{"formula": "LiSc₂Os", "sg": "Fm3̄m", "xc": "DFT-r2SCAN", "unit-cell volume [Å³]": 276.2, "number of formula units Z": 4, "volume per atom [Å³]": 17.26}
{"formula": "Cs₃RhF₆", "sg": "R3̄", "xc": "DFT (LDA)", "unit cell volume (hexagonal axes, 30 atoms) [Å³]": 583.7}
{"formula": "Na2CoAlO4", "sg": "C2/m", "xc": "DFT-PBEsol", "conventional cell volume [Å³]": 149.9, "number of atoms in the cell": 16}
{"formula": "MnCo₄Pt", "sg": "P2/m", "xc": "DFT-PBEsol", "unit-cell volume (Z = 1) [Å³]": 69.90}
{"formula": "Ti₆Pt₇Al₁₆", "sg": "Fm3̄m", "xc": "DFT-r2SCAN", "volume of the conventional unit cell (Z = 4) [Å³]": 1798}
{"formula": "NaAlGe", "sg": "P4/nmm", "xc": "r²SCAN+rVV10", "unit-cell volume (Z = 2) [Å³]": 125.1}
{"formula": "SnSi₇", "sg": "P4̄m2", "xc": "PET-OMat-S (machine-learned potential)", "unit-cell volume [Å³]": 176.4, "number of formula units Z": 1}
{"formula": "RhPt5", "sg": "P2/m", "xc": "DFT (LDA)", "unit cell volume (6 atoms) [Å³]": 87.13, "volume per atom [Å³]": 14.52}
{"formula": "Ga₃As₂Sb", "sg": "Imm2", "xc": "rev-vdW-DF2", "unit cell volume (Z = 2) [Å³]": 310.3}
{"formula": "In₂PAs", "sg": "P4̄m2", "xc": "rev-vdW-DF2", "conventional cell volume [Å³]": 111.7, "number of formula units Z": 1}
{"formula": "RbKPdSe6", "sg": "P42/m", "xc": "r²SCAN+rVV10", "unit-cell volume (18 atoms) [Å³]": 507.4}
{"formula": "Sr3MgIn2", "sg": "P4/mmm", "xc": "DFT-r2SCAN", "cell volume V (Z = 1) [Å³]": 207.1, "volume per atom [Å³]": 34.52}
{"formula": "K₂ZnCl₂Br₂", "sg": "I4/mmm", "xc": "DFT-PBEsol", "unit cell volume [Å³]": 386.1, "number of formula units Z": 2}
{"formula": "Sc₃Ni₂AuSiSb₂", "sg": "P3m1", "xc": "DFT-r2SCAN", "cell volume [Å³]": 170.9, "number of formula units Z": 1}
{"formula": "SrCu2O2", "sg": "I41/amd", "xc": "PET-OMAD-S (machine-learned potential)", "unit cell volume (Z = 4) [Å³]": 284.9}
{"formula": "Fr₂RuF₆", "sg": "P3̄m1", "xc": "DFT-r2SCAN", "unit-cell volume (9 atoms) [Å³]": 178.2, "volume per atom [Å³]": 19.80}
{"formula": "Ag2PdSn", "sg": "P4/nmm", "xc": "PET-OMat-S (machine-learned potential)", "conventional cell volume (Z = 2) [Å³]": 147.4}
{"formula": "Mo₃C₂H", "sg": "P6₃/mmc", "xc": "DFT-PBEsol", "volume of the unit cell [Å³]": 115.9, "number of atoms in the cell": 12, "volume per atom [Å³]": 9.660}
{"formula": "Pb₂ZnSeTe₂", "sg": "I4/mmm", "xc": "PET-OMat-S (machine-learned potential)", "cell volume V [Å³]": 382.9, "number of formula units Z": 2}
{"formula": "SrAlGaGe₂O₈", "sg": "P3", "xc": "DFT-r2SCAN", "cell volume (Z = 1) [Å³]": 193.6}
{"formula": "Al₂TaNbO₈", "sg": "P2", "xc": "DFT-r2SCAN", "volume of the unit cell [Å³]": 120.5, "number of formula units Z": 1, "volume per atom [Å³]": 10.04}
{"formula": "VIr₂Zn", "sg": "P4/mmm", "xc": "DFT-r2SCAN", "cell volume [Å³]": 54.80, "number of atoms in the cell": 4, "volume per atom [Å³]": 13.70}
{"formula": "Lu4SiGeS2", "sg": "Cmmm", "xc": "DFT-PBEsol", "conventional cell volume (16 atoms) [Å³]": 330.7}
{"formula": "Zr4Au2B", "sg": "Fd-3m", "xc": "DFT-PBEsol", "unit cell volume (112 atoms) [Å³]": 2068, "volume per atom [Å³]": 18.46}
{"formula": "C₂H₈CdI₂N₄O₂", "sg": "P2₁/c", "xc": "HSE06+D3", "volume of the unit cell (76 atoms) [Å³]": 1058, "volume per atom [Å³]": 13.93}
{"formula": "ScAl₂B₆", "sg": "P6/mmm", "xc": "DFT-PBEsol", "conventional cell volume (9 atoms) [Å³]": 79.81, "volume per atom [Å³]": 8.868}
{"formula": "K2AlF5", "sg": "P4/mmm", "xc": "PET-MAD-S 1.6 (machine-learned potential)", "cell volume (8 atoms) [Å³]": 128.3, "volume per atom [Å³]": 16.03}
{"formula": "wolframite InTaO4", "sg": "P2/c", "xc": "PBE0", "unit cell volume [Å³]": 144.7, "number of formula units Z": 2}
{"formula": "Rb2PdBr4", "sg": "P4/mmm", "xc": "r²SCAN+rVV10", "unit cell volume (Z = 1) [Å³]": 251.4}
{"formula": "CeAc₂CoO₆", "sg": "P2₁/c", "xc": "r²SCAN+U", "unit cell volume [Å³]": 301.0, "number of atoms in the cell": 20}
{"formula": "Ni₅Cu₂Zn₆", "sg": "I4̄3m", "xc": "DFT-r2SCAN", "volume of the conventional unit cell (Z = 4) [Å³]": 624.5}
{"formula": "Rb₂InBiBr₆", "sg": "Fm3̄m", "xc": "PET-OMat-S (machine-learned potential)", "cell volume V (40 atoms) [Å³]": 1703}